Computed values

Y3CuSiS7 (P63), N on S's site, site 6c at 0.11 0.58 0.74; HSE06; transition level above valence band (+1/-1) 0.59 eV; transition level below conduction band (+1/-1) 2.16 eV